Computed values

Compound & Symmetry & Case & Method & Remark & Result \\
\hline
Bi2S2ICl & No. 156 & - & r²SCAN-L & - & orientationally averaged effective hole mass (harmonic average) 1.829 m0 \\
Sn2S3Se & No. 156 & biaxially strained by +3% in the (0001) plane & r²SCAN+D3(BJ) & - & orientationally averaged effective hole mass (harmonic average) 0.481 m0; elastic strain energy 18.67 meV/atom; avg. in-plane stress (+ = tension) 4.063 GPa \\
BaCa2I4Br2 & C2 & - & PBEsol & - & orientationally averaged effective hole mass (harmonic average) 1.860 m0; G_Hill 5.79 GPa; E_Hill 15.80 GPa; maximum zone-centre phonon frequency ω_max of the modelled cell 199.6 cm⁻¹; mixing enthalpy with respect to P-31m BaCa2Br6 and P-31m BaCa2I6 1.076 meV/atom; polycrystalline Poisson's ratio ν (Hill average) 0.363 \\
C6H8Cl2N2Pd & No. 13 & biaxially strained by -1% in the (010) plane & BEEF-vdW & - & orientationally averaged effective hole mass (harmonic average) 1.142 m0 \\
ZnLi2Br2I2 & No. 1 & +1% uniaxial deformation along [010] & PBEsol & - & orientationally averaged effective hole mass (harmonic average) 0.999 m0; elastic strain energy 0.091 meV/atom; uniaxial stress (tension positive) 0.098 GPa \\
In2Ba3As3P & No. 5 & - & PBEsol & - & orientationally averaged effective hole mass (harmonic average) 0.275 m0; G_Hill 21.39 GPa; E_Hill 54.67 GPa; maximum zone-centre phonon frequency ω_max of the modelled cell 294.6 cm⁻¹; mixing enthalpy with respect to C2/c Ba3In2P4 and C2/c Ba3In2As4 -6.817 meV/atom; polycrystalline Poisson's ratio ν (Hill average) 0.278 \\
ZrTiS4Br3Cl & P1 & - & MS0 & - & orientationally averaged effective hole mass (harmonic average) 1.905 m0 \\
SrRbSb & No. 194 & - & PBEsol & - & orientationally averaged effective hole mass (harmonic average) 0.137 m0; G_Hill 17.92 GPa; E_Hill 43.63 GPa; c11 52.07 GPa; c12 19.22 GPa \\
PtSn4S5Se5 & No. 8 & sheet, layer count 2 & rev-vdW-DF2 & - & orientationally averaged effective hole mass (harmonic average) 0.413 m0 \\
CoP2O6 (cobalt metaphosphate) & No. 162 & - & EV93 & not the ground state; doubtful & orientationally averaged effective hole mass (harmonic average) 7.234 m0 \\
SnCuLiMgSTe3 & No. 1 & - & rSCAN & - & orientationally averaged effective hole mass (harmonic average) 0.469 m0 \\
Nb2KCsO6 & No. 38 & - & LDA & - & orientationally averaged effective hole mass (harmonic average) 1.768 m0 \\
Au2HPSe4 & No. 1 & - & PBEsol+D3(BJ) & - & orientationally averaged effective hole mass (harmonic average) 1.156 m0 \\
Li6UO6 & R-3m & - & r²SCAN+D4 & doubtful & orientationally averaged effective hole mass (harmonic average) 2.504 m0 \\
double perovskite YBa2SbO6 & - & - & PBEsol & doubtful & orientationally averaged effective hole mass (harmonic average) 1.299 m0 \\
Cr2P2O7 (chromium(II) diphosphate) & No. 14 & - & PBEsol & doubtful & orientationally averaged effective hole mass (harmonic average) 6.465 m0 \\